Computed values

We ran HSE06 + spin-orbit coupling on mobile electrons in BiLaCaSrO$_6$ [Pc] and found that its thermopower at 300 K for a doping level of 1e+18 cm⁻³ is -460 uV/K, its thermopower at 300 K for a doping level of 1e+19 cm⁻³ is -267 uV/K, its thermopower at 300 K for a doping level of 1e+20 cm⁻³ is -114 uV/K and its thermopower at 300 K for a doping level of 1e+21 cm⁻³ is -50 uV/K. We ran hybrid DFT (HSE06) on Mo$_3$TiTa [I4mm] and found that its electronic density of states near the Fermi level (within about 0.2 eV) is 0.786 states/eV per atom. We ran DFT (r2SCAN) on Ga$_2$PdRhCa [I$\bar{4}$m2] and found that its G-modulus is 41.2 GPa, its Young's modulus is 108 GPa, its ν is 0.31, its crystallographic density D$_x$ is 7.05 g/cc, its bulk modulus −V(∂P/∂V) is 96.2 GPa and its elastic anisotropy (universal index) is 0.34. When Sc$_2$MnO$_4$ [Fd$\bar{3}$m] is calculated with hybrid DFT (HSE06), the high-frequency dielectric constant ε$_∞$ is 3.83, the index of refraction is 1.96, the Δn is 0.000, the sub-gap reflectivity R is 0.105 and the α$_e$ is 10.0 Å³ per formula unit. When niobium metal (Nb) [Fd$\bar{3}$m] is calculated with PET-MAD-S 1.6 (machine-learned potential), the modulus of rigidity (Hill average) is 44.32 GPa, the Hill-averaged Young's modulus is 121.1 GPa, the energy relative to the body-centred cubic (bcc) structure is 178.4 meV per atom, the Poisson's ratio from the Hill-averaged bulk and shear moduli is 0.367, the aggregate compressional wave velocity V$_P$ is 5.042 km s⁻¹ and the shear sound speed (polycrystalline) is 2.314 km s⁻¹. In experiments on Nb (Im-3m), the shear modulus is 38.25 GPa (averaged experimental value referred to 0 K), the Young's modulus is 110 GPa (polycrystal, 293 K, cast niobium) and the transverse speed of sound is 2092 m/s, or 2.092 km/s (293 K). In experiments on Nb (bcc, Im-3m), the Poisson's ratio is 0.4 (298 K) and the longitudinal speed of sound is 5100 m/s (293 K). When Ca3Ir2Ga4 [C2/m] is calculated with DFT (r2SCAN), the formation energy from the elements is -0.64 eV atom⁻¹. When the Ta$_2$Si/Si(111) contact, with interfacial Li is calculated with DFT (r2SCAN), the interface energy E$_{int}$ is 1.20 J/m2. When Ba$_3$O$_5$C [I4/mcm] is calculated with DFT (r2SCAN), the effective mass of electrons is 0.78 m_0. When the inner-shell 1s electrons of O atoms in cubic gadolinia (reference: IrO2, in space group 136) is calculated with DFT (r2SCAN), the core-electron binding energy (CEBE) measured from the VB top is 527.49 eV, the binding energy shift ΔE$_B$ is -2.51 eV, the initial-state contribution to the core-level shift is -3.92 eV and the final-state contribution to the core-level shift is 1.41 eV. We ran r²SCAN+U on RhFeSbO$_6$ [P$\bar{3}$1c] and found that its modulus of the antimony nuclear quadrupole coupling e²Qq/h is 68.1 MHz, its highest Sb NQR frequency is 20.4 MHz, its V$_{zz}$(O) is -10.5 ×10²¹ V/m², its EFG asymmetry (O) is 0.01, its modulus of the oxygen nuclear quadrupole coupling e²Qq/h is 6.50 MHz and its highest O NQR frequency is 1.95 MHz. We ran r²SCAN+rVV10 with HSE06 band edges on the SrSn (010)/BaSnF6 (01-12) interface, lattice match 2 (remark: this method failed a lab check: a barrier's change between two metals on one substrate) and found that its electron Schottky barrier is 1.20 eV and its hole Schottky barrier is 6.56 eV. We ran DFT (r2SCAN) on Al$_6$CuFe$_5$ [Cmmm] and found that its mean net atomic charge of Fe from Bader analysis is -1.08 e, its mean net atomic charge of Cu from Bader analysis is -1.06 e and its mean net atomic charge of Al from Bader analysis is 1.08 e. We ran r²SCAN+rVV10 on C$_{14}$H$_{14}$Cl$_2$N$_4$Pb [P2/c] and found that its effective mass of electrons is 16.00 m_0. We ran r²SCAN+rVV10 on P$_2$Se [P2$_1$/m] (at a temperature of 300 K) and found that its size of cubic forces relative to harmonic forces in per cent for classical thermal motion is 16, its percentage share of four-phonon interactions in the scattering of heat-conducting phonons is 8 and its percentage contribution of tunneling to thermal conductivity is 1. When ZnCu$_2$Zr [Fm$\bar{3}$m] is calculated with DFT (r2SCAN), the r2SCAN resistivity of a square wire of width 8 nm at 300 K is 34.6 μΩ·cm. We ran DFT (r2SCAN) on PmP$_3$O$_9$ [Cc] and found that its electron density-of-states effective mass is 0.56 m_0, its effective density of states at the conduction band edge at 300 K is 1.1e+19 per cm³, its CB1–CB2 separation is 0.50 eV, its hole eff. mass is 8.9 m_0, its density of states effective mass of holes is 11 m_0 and its hole effective density of states (Nv) at 300 K is 9.3e+20 per cm³. We ran r²SCAN + spin-orbit coupling on electrons in YSnF7 [P21/c] and found that its max. power factor/τ (T = 300 K) is 3.5 ×10¹⁰ W/(m K² s), its max. power factor/τ (T = 600 K) is 9.6 ×10¹⁰ W/(m K² s) and its max. power factor/τ (T = 900 K) is 14 ×10¹⁰ W/(m K² s). When Al$_2$CaGe$_2$ [P$\bar{3}$m1] is calculated with DFT-PBEsol, the magnetic moment per atom is 0.00 μB per atom. When monoclinic CrLi$_3$F$_6$ is calculated with r²SCAN+U, the μ_0M_s is 0.35 T. When Sr3W2O9 [R-3c] is calculated with DFT (r2SCAN), the calculated energy gap is 3.86 eV. We ran DFT (r2SCAN) on CsK5P2 [P3m1] (cell parameters taken from RbK5P2) and found that its effective mass of electrons is 0.20 m_0. When Cu2ZrTeS2 [C2/m] is calculated with hybrid DFT (HSE06), the calculated energy gap is 0.70 eV. When Ga$_3$Zn$_4$AgY$_2$ [P$\bar{4}$m2] is calculated with DFT (r2SCAN), the formation energy from the elements is -0.45 eV atom⁻¹. We ran r²SCAN+rVV10 on amorphous silicon aluminum oxynitride (Al/(Si+Al) = 0.28, N/(N+O) = 0.37) (remark: a learned potential made the glass) and found that its κ$_{min}$ (Cahill-Pohl, 300 K) is 1.4 W m⁻¹ K⁻¹, its high-temperature k$_{min}$ from the Cahill model is 1.8 W m⁻¹ K⁻¹, its P-wave velocity V$_P$ is 7.85 km s⁻¹ and its shear sound velocity is 4.57 km s⁻¹.